Formula, Space group, System, Functional, Result
Co2MnSe4, Fd-3m, -, DFT (r2SCAN), phonon cutoff frequency 287 cm^-1; zone-center wavenumber ν_LO of the highest longitudinal mode 285 cm^-1; mean vibrational frequency 192 cm^-1; equivalent Debye temperature for the first phonon frequency moment 368 K; widest phononic band gap 0 cm^-1; zero-point energy 35.7 meV per atom
KBiS2, R-3m, "K vacancy, in the growth that favours it most", r²SCAN+rVV10 with HSE06 band edges, formation energy with the Fermi level at midgap 0.31 eV